Computed values

compound, space group, theory, unit cell volume [Å³], number of formula units Z, volume per atom [Å³]
Cs2Co4Se3S, Amm2, SevenNet-l3i5 (machine-learned potential), 442.9, 2, 22.14